Computed values

Crystal	Symmetry	Method	Result
Hf2SiGeO8	P-1, #2	PBEsol	unit cell volume 124.0 Å³; number of formula units Z 1
YVNi	P-4m2, #115	r2SCAN	unit cell volume (Z = 4) 207.8 Å³
KNaAu2S2	Amm2, #38	PBEsol	unit cell volume 299.7 Å³; number of formula units Z 2
HfRuNiSi2	I-4m2, #119	LDA	unit cell volume (Z = 2) 138.6 Å³
LaCuO(BO3)	P-6, #174	r2SCAN	unit cell volume 82.53 Å³; number of atoms in the cell 7; volume per atom 11.79 Å³
Pb2CdS2Se	P1	r2SCAN	unit cell volume (6 atoms) 161.9 Å³
ordered Sc0.5In0.5N	Pmm2, #25	r2SCAN	unit cell volume (12 atoms) 144.2 Å³
epsilon-Hf3N2	-	vdW-DF3-opt1	unit cell volume (hexagonal axes) 204.5 Å³; number of atoms in the cell 15
K3SbI6	P21/c, #14	r2SCAN+rVV10	unit cell volume 846.0 Å³; number of formula units Z 2
Ba5In	P4/mmm	PBEsol	unit cell volume 307.3 Å³; number of formula units Z 1; volume per atom 51.21 Å³
LiCu9Zn7Al2	R3m, #160	r2SCAN	unit cell volume (hexagonal axes) 715.9 Å³; number of atoms in the cell 57; volume per atom 12.56 Å³
LiSbO3	Fddd	r2SCAN	unit cell volume (Z = 16) 925.6 Å³
FeGe2	P42/mnm, #136	PBE0	unit cell volume (Z = 2) 96.69 Å³
S	P3221	LDA	unit cell volume 191.5 Å³; number of atoms in the cell 9
Hf2ZrCr3N6	P-62m, #189	PET-OMat-S (machine-learned potential)	unit cell volume (Z = 1) 118.9 Å³
BaSnAs	P21/m, #11	HSE06	unit cell volume (6 atoms) 195.7 Å³